Calculations on Mn2Fe4CoNi [P4mm] with LAK (remark: another spin order may be lower) yield a magnetic moment per formula unit of 20.86 μB. With WC, we obtain for CsCl-type HfCo (remark: not the ground state; doubtful) a net moment of 0.81 μB per formula unit. With r²SCAN, we obtain for Sc5Ga3 [C2/m] a magnetic moment of 0.00 μB per formula unit. With r²SCAN+U, we obtain for Tl4CdPu3O12 [Im-3m] a magnetic moment per formula unit of 6.0 μB. Calculations on Co2 La1 Pt2 Si1 [Cmmm] with PBEsol (remark: another spin order may be lower) yield a total magnetic moment of 1.71 μB per formula unit. With r²SCAN, we obtain for CeNiSb2 [P21/m] a total magnetic moment of 0.02 μB/formula unit. With r²SCAN, we obtain for Ba1 Ca1 N4 Ti2 [P4/nmm] a magnetic moment of 0.00 μB/formula unit. With r²SCAN+rVV10, we obtain for Br1 Ni2 Te4 [Cmcm] (remark: the magnetic order is undecided) a total magnetic moment of 1.01 μB per formula unit. Calculations on Ca1 Cu1 O6 Pt2 [Cmmm] with r²SCAN yield a total magnetic moment per formula unit of 0.00 μB. With LDA, we obtain for Cr1 Pt6 W1 [P-6m2] (remark: another spin order may be lower) a total magnetic moment per formula unit of 2.69 μB. Calculations on Ca2 Cr1 O6 Ti1 [P4/mmm] with PBEsol (remark: another spin order may be lower) yield a magnetic moment of 1.97 μB/formula unit. With r²SCAN+rVV10, we obtain for Cl1 Ga1 Te1 [Pnnm] a magnetic moment of 0.00 μB/formula unit. Calculations on Cu8 Gd1 Li1 Mg2 Se12 Si4 Te4 [Pm] with r²SCAN (remark: the magnetic order is undecided) yield a magnetic moment of 7.00 μB per formula unit. With r²SCAN+U, we obtain for Cu1 Mn2 N5 P2 [Cmc21] a magnetic moment per formula unit of 0.00 μB. With r²SCAN+U+rVV10, we obtain for Cl11 Fe2 Fr7 [C2/m] a total magnetic moment of 0.00 μB/formula unit. With r²SCAN+U, we obtain for NaYVO4 [P-421m] a net moment of 0.00 μB/formula unit. Calculations on CoGa3 [P42/mnm] with vdW-DF2 yield a net magnetic moment per formula unit of 0.00 μB. Calculations on Au1 K1 Mo1 O4 [Cmcm] with r²SCAN+rVV10 yield a total magnetic moment per formula unit of 0.00 μB. Calculations on Ga1 Li3 P2 [Cmce] with r²SCANh yield a net moment of 0.00 μB/formula unit. Calculations on B1 Fr1 O2 [Pnma] with r²SCAN+rVV10 yield a net magnetic moment of 0.00 μB per formula unit. With r²SCAN, we obtain for Be2 Re3 Si1 W3 [P-62m] a net magnetic moment of 0.00 μB per formula unit. With r²SCAN+rVV10, we obtain for Ag1 Bi1 Li2 [F-43m] a magnetic moment per formula unit of 0.00 μB. Calculations on MgTi3O4 [P-31m] with r²SCAN+U yield a net magnetic moment of 0.00 μB/formula unit. With TASK, we obtain for Cu2 Mn1 S4 Si1 [Pmn21] (remark: other calculations of this phase find no net moment) a total spin moment per formula unit of 5.00 μB.